{"compound": "AlSbSe3", "space_group": "C2/m", "method": "rVV10", "bulk modulus B0 [GPa]": 23}
{"compound": "La2AgZn4Al3", "space_group": "P-4m2", "method": "r²SCAN", "mean net atomic charge of La from Bader analysis [e]": 1.46, "mean net atomic charge of Ag from Bader analysis [e]": -0.66, "mean net atomic charge of Zn from Bader analysis [e]": -0.98, "mean net atomic charge of Al from Bader analysis [e]": 0.56}
{"compound": "Sr2Pd5Cu5", "space_group": "Pmmm", "method": "r²SCAN", "remark": "metallic, and in good metals electrons carry most of the heat", "Pugh ratio (K/G)": 2.24, "longitudinal sound velocity [km s⁻¹]": 4.62, "transverse acoustic velocity [km s⁻¹]": 2.45, "mean acoustic wave velocity [km s⁻¹]": 2.74, "T_Debye [K]": 316, "amorphous limit of the lattice thermal conductivity [W m⁻¹ K⁻¹]": 0.80}
{"compound": "CoRhS4", "space_group": "P21/c", "method": "r²SCAN", "EFG Vzz (Co) [×10²¹ V/m²]": 2.40, "ηQ(Co)": 0.67, "Co quadrupolar coupling magnitude [MHz]": 24.4, "frequency of the uppermost Co NQR line [MHz]": 4.97, "EFG Vzz (Rh) [×10²¹ V/m²]": -4.47, "ηQ(Rh)": 0.50}
{"compound": "cubic TiC(100)/rhombohedral ZnSnO3(11-20)", "method": "r2SCAN+rVV10 with HSE06 band edges", "remark": "this method failed a lab check: a barrier's change between two metals on one substrate", "ΦBn [eV]": 0.30, "ΦBp [eV]": 2.85}
{"compound": "Pd2InAl", "space_group": "P4/mmm", "method": "GGA-PBEsol", "remark": "without LO-TO splitting", "highest-frequency Γ mode without LO–TO splitting [cm-1]": 286}
{"compound": "Mn2SnN3 (110)", "space_group": "Cmc21", "method": "r²SCAN", "surface energy per unit area [J m-2]": 1.18}
{"compound": "CuAuIn2S4", "space_group": "Fmm2", "system": "Cr_{Cu} center", "method": "r2SCAN with HSE06 band edges", "photoluminescence linewidth at 300 K for recombination of a valence-band hole with the defect in charge state 0 [eV]": 0.26}
{"compound": "La2Pd3Sn2", "space_group": "C2/m", "method": "r²SCAN", "mean net atomic charge of La from Bader analysis [e]": 1.46, "mean net atomic charge of Pd from Bader analysis [e]": -0.82, "mean net atomic charge of Sn from Bader analysis [e]": -0.23}
{"compound": "Ca2Ni2Ga3", "space_group": "C2/m", "method": "r²SCAN", "rigidity modulus [GPa]": 42.6, "elastic modulus [GPa]": 108, "Poisson's ratio": 0.26, "density [g/cm³]": 5.30, "B [GPa]": 72.2, "elastic anisotropy (universal index)": 1.1}
{"compound": "CsZr3Ta6N12", "space_group": "P-31m", "method": "r²SCAN", "net spin moment [μB/atom]": 0.00}
{"compound": "InGaZnO4", "space_group": "P2/m", "system": "Sn on In's site next to interstitial F, an ordered alloy", "method": "PBE0", "remark": "Sn_In–F_i(+1) is lower with its parts further apart; the host may rearrange around Sn_In–F_i(+1); Sn_In–F_i(0) is lower with its parts further apart; Sn_In–F_i can rearrange into a lower defect", "(0/+1) CTL above the VBM [eV]": 0.86}
{"compound": "cubic Mg2Si(111) deposited on rhombohedral GeSb2Te4(0001), coincidence cell 2", "method": "r2SCAN+rVV10", "interface separation energy [J m-2]": 0.569, "shortest interfacial contact distance [Å]": 2.86, "interface dipole potential [eV]": -1.32}
{"compound": "CaFe2O(BO3)2", "space_group": "R32", "method": "HSE06", "maximum absolute local magnetic moment on Fe (atomic-sphere integration) [μ_B]": 3.72}
{"compound": "Mg3ZnO4", "space_group": "P4/mmm", "method": "PBEsol+D3", "enthalpy of formation [eV per atom]": -2.49}
{"compound": "AgMnTeO6", "space_group": "P-31c", "method": "r²SCAN", "EFG Vzz (Te) [×10²¹ V/m²]": 5.20, "ηQ(Te)": 0.00, "EFG Vzz (O) [×10²¹ V/m²]": -11.1, "ηQ(O)": 0.50, "O quadrupolar coupling magnitude [MHz]": 6.86, "frequency of the uppermost O NQR line [MHz]": 1.97}